{"compound": "ordered BeSiAs1.5P0.5", "space_group": "No. 5", "system": "(1 1 -1) surface, BeSiAsP termination above SiAs, from the bulk band edges", "method": "HSE06", "CBM depth below vacuum [eV]": 4.09}
{"compound": "W (110) coating on Zr-terminated orthorhombic perovskite-type SrZrO3 (101)", "method": "r²SCAN+rVV10 with HSE06 band edges", "n-type SBH [eV]": 1.59}
{"compound": "Cd2GeP4", "space_group": "Pnma", "method": "HSE06", "calculated direct band gap [eV]": 1.64, "calculated energy gap including spin-orbit interaction [eV]": 1.26}
{"compound": "lithium thallium cobalt oxide (Li2TlCoO4)", "space_group": "No. 121", "method": "r²SCAN+U", "mean Bader basin volume V_Bader of Li [Å³]": 3.0, "mean Bader basin volume V_Bader of Tl [Å³]": 18.5, "mean Bader basin volume V_Bader of Co [Å³]": 9.5, "mean Bader basin volume V_Bader of O [Å³]": 15.0}
{"compound": "Y3As2S", "space_group": "No. 71", "method": "r2SCAN", "elastic tensor component C44 [GPa]": 44.7, "elastic tensor component C55 [GPa]": 86.9, "elastic tensor component C66 [GPa]": 45.8}
{"compound": "ordered PbS0.5Se0.5", "space_group": "No. 141", "system": "at 1 GPa", "method": "SevenNet-l3i5 (machine-learned potential)", "average volume per atom [Å³/atom]": 28.0}
{"compound": "cesium cadmium nickel fluoride (Cs2CdNiF6)", "space_group": "No. 225", "method": "PBEsol+U", "remark": "not the ground state", "maximum local spin moment [μB]": 1.787}
{"compound": "CaSmCuO3Cl", "space_group": "P4/nmm", "method": "r2SCAN", "average vibrational frequency of the calcium atoms [cm^-1]": 184, "average vibrational frequency of the samarium atoms [cm^-1]": 143, "average vibrational frequency of the copper atoms [cm^-1]": 222, "average vibrational frequency of the oxygen atoms [cm^-1]": 389, "average vibrational frequency of the chlorine atoms [cm^-1]": 153}
{"compound": "SrGeO3 (11-1) [C2/c] covered by Ta (110) [Im-3m]", "method": "r²SCAN+rVV10", "shortest nearest-neighbor distance across the interface [Å]": 2.01, "interfacial dipole energy [eV]": 1.83}
{"compound": "Zr-Mo-Pt compound Zr2MoPt", "space_group": "No. 123", "method": "r2SCAN", "average Bader charge of Zr [e]": 1.38, "average Bader charge of Mo [e]": -1.07, "average Bader charge of Pt [e]": -1.69}
{"compound": "radium chloride (RaCl2)", "space_group": "No. 225", "method": "HSE06", "calculated electronic band gap [eV]": 6.52}
{"compound": "Ca-Sc-Rh compound CaSc4Rh5", "space_group": "No. 123", "method": "r2SCAN", "electric field gradient (EFG) Vzz at calcium nuclei [×10²¹ V/m²]": -1.44, "asymmetry parameter η of the Ca EFG tensor": 0.00, "Ca quadrupolar coupling magnitude [MHz]": 1.42, "highest NQR transition frequency for Ca [MHz]": 0.305}
{"compound": "ZrTi2Al4", "space_group": "I4/mmm", "method": "r2SCAN", "absorption cross section per unit volume of a small sphere in water from 400 to 700 nm [μm²/μm³]": 16, "absorption cross section per unit volume of a small sphere in water from 700 to 1350 nm [μm²/μm³]": 5.4}
{"compound": "cobalt iron oxide (CoFe2O4)", "space_group": "No. 74", "method": "r²SCAN+U", "highest magnetic moment on any atom [μB]": 3.96, "magnetization [T]": 0.47, "energy of the lowest non-ferromagnetic order relative to the ferromagnetic state [meV per magnetic atom]": -206, "measured": "CoFe2O4 (spinel, Fd-3m): saturation magnetisation 0.534 T (298 K)"}
{"compound": "strontium lutetium ruthenium oxide (Sr2LuRuO6)", "space_group": "No. 14", "system": "at 600 K", "method": "r2SCAN", "phonon frequency below which 50% of the heat is carried for a grain size of 100 nm [cm^-1]": 63, "phonon frequency below which 90% of the heat is carried for a grain size of 100 nm [cm^-1]": 216}
{"compound": "antifluorite Na2Se", "space_group": "Fm-3m", "method": "r²SCAN+rVV10", "shear modulus μ [GPa]": 16.8, "Young's modulus of elasticity [GPa]": 41.7, "ν": 0.25, "density [g/cm3]": 2.70, "B [GPa]": 27.3, "universal anisotropy index (5G_V/GR + KV/KR − 6)": 0.02, "measured": "density 2.6 g/cm³"}
{"compound": "thallium promethium bismuth sulfide (Tl4Pm3BiS8)", "space_group": "No. 166", "method": "r²SCAN+rVV10", "dNN(Pm–S) [Å]": 2.82, "dNN(Bi–S) [Å]": 2.83, "dNN(Tl–S) [Å]": 3.21}
{"compound": "LiHSe", "space_group": "No. 40", "method": "PET-OMAD-S (machine-learned potential)", "remark": "doubtful: it relaxed to a cell whose proportions differ from the given one's by over 8%", "formation energy [eV/atom]": -0.64}
{"compound": "Sc4MgRh2", "space_group": "R-3m", "method": "r2SCAN", "orbital-resolved DOS at EF for Sc 3d (eV⁻¹ per Sc atom)": 0.90, "orbital-resolved DOS at EF for Rh 4d (eV⁻¹ per Rh atom)": 0.16}
{"compound": "gadolinium bismuth oxide (GdBi4O8)", "space_group": "No. 8", "method": "r2SCAN", "remark": "has imaginary modes; may be too low, without LO-TO splitting", "ω_max [cm^-1]": 561}
{"compound": "ordered In0.5Al0.5N", "space_group": "No. 156", "method": "r2SCAN", "calculated smallest valence-to-conduction band gap at the same k-point [eV]": 1.030, "measured": "In0.5Al0.5N (alloy, wurtzite, P63mc): optical gap 2.56 eV (film, sputtered on sapphire, degenerate n-type 10^20-10^21 cm-3, Burstein-Moss shifted)"}
{"compound": "LaPtSbO6", "space_group": "No. 149", "system": "n-type carriers", "method": "HSE06+SOC", "peak τ-scaled power factor σS²/τ at room temperature [×10¹⁰ W/(m K² s)]": 14, "peak τ-scaled power factor σS²/τ at 600 K [×10¹⁰ W/(m K² s)]": 27, "peak τ-scaled power factor σS²/τ at 900 K [×10¹⁰ W/(m K² s)]": 31}
{"compound": "HfTaGe", "space_group": "P4/nmm", "method": "r2SCAN", "bulk modulus [GPa]": 168}
{"compound": "strontium vanadium oxide (Sr2V3O9)", "space_group": "No. 9", "method": "HSE06", "ion-clamped dielectric constant": 3.86, "index of refraction": 1.96, "birefringence Δn": 0.043, "sub-gap reflectivity R": 0.106, "electronic polarizability volume [Å³ per formula unit]": 21.6}
{"compound": "copper zinc telluride (CuZnTe2)", "space_group": "No. 160", "method": "r²SCAN+rVV10", "calculated energy gap including spin-orbit interaction [eV]": 0.00}
{"compound": "Ba-Mg-In-Sn compound Ba2MgIn4Sn3", "space_group": "No. 115", "method": "r2SCAN", "Ba 5p orbital occupancy per atom": 6.0, "centroid of the occupied Ba 5p PDOS (EF = 0) [eV]": -14.65, "In 5s orbital occupancy per atom": 1.3, "centroid of the occupied In 5s PDOS (EF = 0) [eV]": -5.63, "In 5p orbital occupancy per atom": 2.4, "centroid of the occupied In 5p PDOS (EF = 0) [eV]": -3.00}
{"compound": "C16H14N2NiO5", "space_group": "No. 2", "method": "r²SCAN+rVV10", "average volume per atom [Å³/atom]": 9.2}
{"compound": "Sc-Co-In compound Sc3CoIn2", "space_group": "No. 123", "system": "(0 0 1) surface, In termination above Sc and In", "method": "r2SCAN", "vacuum work function [eV]": 3.83}
{"compound": "BaIn2As2O7", "space_group": "No. 155", "method": "HSE06", "calculated electronic band gap [eV]": 4.35}
{"compound": "Bi24NbAs7S48", "space_group": "No. 1", "method": "r²SCAN+rVV10", "magnetic moment per atom [μB/atom]": 0.00}
{"compound": "ScAs3O9", "space_group": "No. 9", "method": "r2SCAN", "elastic tensor component C46 [GPa]": 1.1}
{"compound": "zinc iron vanadium oxide (Zn2FeV3O8)", "space_group": "No. 166", "method": "HSE06", "calculated direct band gap [eV]": 2.34}